Compound & Space group & Method & Result \\
\hline
orthorhombic AgAl4 intermetallic & Immm, orthorhombic & DFT-r2SCAN & imaginary dielectric function ε2 (interband only) at 0.5 eV 105; imaginary dielectric function ε2 (interband only) at 0.75 eV 69; imaginary dielectric function ε2 (interband only) at 1 eV 44; imaginary dielectric function ε2 (interband only) at 1.25 eV 26; imaginary dielectric function ε2 (interband only) at 1.5 eV 21; imaginary dielectric function ε2 (interband only) at 2 eV 26 \\
Y4Ir7Ge6 & Im-3m & DFT-r2SCAN & imaginary dielectric function ε2 (interband only) at 3 eV 18; imaginary dielectric function ε2 (interband only) at 5 eV 12 \\
tetragonal ordered Mg0.5Zn0.5Cu & P4/mmm, tetragonal & DFT-r2SCAN & imaginary dielectric function ε2 (interband only) at 0.5 eV 14; imaginary dielectric function ε2 (interband only) at 0.75 eV 19; imaginary dielectric function ε2 (interband only) at 1 eV 9.6; imaginary dielectric function ε2 (interband only) at 1.25 eV 6.0; imaginary dielectric function ε2 (interband only) at 1.5 eV 4.7; imaginary dielectric function ε2 (interband only) at 2 eV 5.0 \\
NiPt4Zn5 & P4/mmm & DFT-r2SCAN & imaginary dielectric function ε2 (interband only) at 0.5 eV 31; imaginary dielectric function ε2 (interband only) at 0.75 eV 23; imaginary dielectric function ε2 (interband only) at 1 eV 18; imaginary dielectric function ε2 (interband only) at 1.25 eV 16; imaginary dielectric function ε2 (interband only) at 1.5 eV 17; imaginary dielectric function ε2 (interband only) at 2 eV 15 \\
YRh4In & F-43m & DFT-r2SCAN & imaginary dielectric function ε2 (interband only) at 0.5 eV 99; imaginary dielectric function ε2 (interband only) at 0.75 eV 83; imaginary dielectric function ε2 (interband only) at 1 eV 47; imaginary dielectric function ε2 (interband only) at 1.25 eV 34; imaginary dielectric function ε2 (interband only) at 1.5 eV 40; imaginary dielectric function ε2 (interband only) at 2 eV 28 \\
monoclinic Sc4GeSe2S & P2/m, monoclinic & DFT-r2SCAN & imaginary dielectric function ε2 (interband only) at 0.5 eV 13; imaginary dielectric function ε2 (interband only) at 0.75 eV 11; imaginary dielectric function ε2 (interband only) at 1 eV 7.9; imaginary dielectric function ε2 (interband only) at 1.25 eV 7.0; imaginary dielectric function ε2 (interband only) at 1.5 eV 6.6; imaginary dielectric function ε2 (interband only) at 2 eV 8.5 \\
Zr3GeB & Cmcm & DFT-r2SCAN & imaginary dielectric function ε2 (interband only) at 0.5 eV 42; imaginary dielectric function ε2 (interband only) at 0.75 eV 31; imaginary dielectric function ε2 (interband only) at 1 eV 24; imaginary dielectric function ε2 (interband only) at 1.25 eV 23; imaginary dielectric function ε2 (interband only) at 1.5 eV 21; imaginary dielectric function ε2 (interband only) at 2 eV 15 \\
rhombohedral Sr2Rh3Ga intermetallic & R-3m, rhombohedral & DFT-r2SCAN & imaginary dielectric function ε2 (interband only) at 0.5 eV 44; imaginary dielectric function ε2 (interband only) at 0.75 eV 45; imaginary dielectric function ε2 (interband only) at 1 eV 37; imaginary dielectric function ε2 (interband only) at 1.25 eV 29; imaginary dielectric function ε2 (interband only) at 1.5 eV 22; imaginary dielectric function ε2 (interband only) at 2 eV 21 \\
tetragonal ordered ScAs0.2P0.8 & I4/m, tetragonal & DFT-r2SCAN & imaginary dielectric function ε2 (interband only) at 3 eV 12; imaginary dielectric function ε2 (interband only) at 5 eV 11 \\
Ba3Pt7Al2 & R-3m & DFT-r2SCAN & imaginary dielectric function ε2 (interband only) at 0.5 eV 68; imaginary dielectric function ε2 (interband only) at 0.75 eV 44; imaginary dielectric function ε2 (interband only) at 1 eV 32; imaginary dielectric function ε2 (interband only) at 1.25 eV 28; imaginary dielectric function ε2 (interband only) at 1.5 eV 26; imaginary dielectric function ε2 (interband only) at 2 eV 18 \\
orthorhombic Ti2NbAl3 intermetallic & Cmmm, orthorhombic & DFT-r2SCAN & imaginary dielectric function ε2 (interband only) at 3 eV 14; imaginary dielectric function ε2 (interband only) at 5 eV 8.9 \\
cubic CaPd3 intermetallic & Pm-3m, cubic & DFT-r2SCAN & imaginary dielectric function ε2 (interband only) at 0.5 eV 15; imaginary dielectric function ε2 (interband only) at 0.75 eV 8.1; imaginary dielectric function ε2 (interband only) at 1 eV 14; imaginary dielectric function ε2 (interband only) at 1.25 eV 26; imaginary dielectric function ε2 (interband only) at 1.5 eV 29; imaginary dielectric function ε2 (interband only) at 2 eV 14 \\
monoclinic Ni6AuZn5 intermetallic & P2/m, monoclinic & DFT-r2SCAN & imaginary dielectric function ε2 (interband only) at 0.5 eV 45; imaginary dielectric function ε2 (interband only) at 0.75 eV 34; imaginary dielectric function ε2 (interband only) at 1 eV 32; imaginary dielectric function ε2 (interband only) at 1.25 eV 28; imaginary dielectric function ε2 (interband only) at 1.5 eV 23; imaginary dielectric function ε2 (interband only) at 2 eV 14 \\
Y2RhCu3Ge4 & P-4m2 & DFT-r2SCAN & imaginary dielectric function ε2 (interband only) at 3 eV 12; imaginary dielectric function ε2 (interband only) at 5 eV 9.1 \\
tetragonal TaNb14Au intermetallic & P4/mmm, tetragonal & DFT-r2SCAN & imaginary dielectric function ε2 (interband only) at 3 eV 17; imaginary dielectric function ε2 (interband only) at 5 eV 16 \\
triclinic zirconium ruthenium nitride (Zr6RuN) & P-1, triclinic & DFT-r2SCAN & imaginary dielectric function ε2 (interband only) at 0.5 eV 57; imaginary dielectric function ε2 (interband only) at 0.75 eV 43; imaginary dielectric function ε2 (interband only) at 1 eV 34; imaginary dielectric function ε2 (interband only) at 1.25 eV 31; imaginary dielectric function ε2 (interband only) at 1.5 eV 31; imaginary dielectric function ε2 (interband only) at 2 eV 24 \\
TaFeCoNi & Pmmm & DFT-r2SCAN & imaginary dielectric function ε2 (interband only) at 0.5 eV 27; imaginary dielectric function ε2 (interband only) at 0.75 eV 26; imaginary dielectric function ε2 (interband only) at 1 eV 24; imaginary dielectric function ε2 (interband only) at 1.25 eV 26; imaginary dielectric function ε2 (interband only) at 1.5 eV 34; imaginary dielectric function ε2 (interband only) at 2 eV 38 \\
monoclinic La4SbAsS2 & P2/m, monoclinic & r²SCAN+rVV10 & imaginary dielectric function ε2 (interband only) at 3 eV 6.7; imaginary dielectric function ε2 (interband only) at 5 eV 6.8 \\
monoclinic HfAu5 intermetallic & C2/m, monoclinic & DFT-r2SCAN & imaginary dielectric function ε2 (interband only) at 0.5 eV 37; imaginary dielectric function ε2 (interband only) at 0.75 eV 34; imaginary dielectric function ε2 (interband only) at 1 eV 28; imaginary dielectric function ε2 (interband only) at 1.25 eV 24; imaginary dielectric function ε2 (interband only) at 1.5 eV 17; imaginary dielectric function ε2 (interband only) at 2 eV 15 \\
hexagonal ThCoSn intermetallic & P-62m, hexagonal & DFT-r2SCAN & imaginary dielectric function ε2 (interband only) at 3 eV 22; imaginary dielectric function ε2 (interband only) at 5 eV 9.7 \\
monoclinic Ba2Ag2In3 intermetallic & C2/m, monoclinic & DFT-r2SCAN & imaginary dielectric function ε2 (interband only) at 0.5 eV 49; imaginary dielectric function ε2 (interband only) at 0.75 eV 33; imaginary dielectric function ε2 (interband only) at 1 eV 35; imaginary dielectric function ε2 (interband only) at 1.25 eV 30; imaginary dielectric function ε2 (interband only) at 1.5 eV 24; imaginary dielectric function ε2 (interband only) at 2 eV 14 \\
orthorhombic Ti5Nb2Rh intermetallic & Fmm2, orthorhombic & DFT-r2SCAN & imaginary dielectric function ε2 (interband only) at 3 eV 17; imaginary dielectric function ε2 (interband only) at 5 eV 8.9 \\
monoclinic SrPd9Pt3 intermetallic & C2/m, monoclinic & DFT-r2SCAN & imaginary dielectric function ε2 (interband only) at 0.5 eV 132; imaginary dielectric function ε2 (interband only) at 0.75 eV 74; imaginary dielectric function ε2 (interband only) at 1 eV 50; imaginary dielectric function ε2 (interband only) at 1.25 eV 35; imaginary dielectric function ε2 (interband only) at 1.5 eV 28; imaginary dielectric function ε2 (interband only) at 2 eV 18 \\
Au2AgGa & P4/mmm & DFT-r2SCAN & imaginary dielectric function ε2 (interband only) at 0.5 eV 44; imaginary dielectric function ε2 (interband only) at 0.75 eV 46; imaginary dielectric function ε2 (interband only) at 1 eV 24; imaginary dielectric function ε2 (interband only) at 1.25 eV 23; imaginary dielectric function ε2 (interband only) at 1.5 eV 19; imaginary dielectric function ε2 (interband only) at 2 eV 15 \\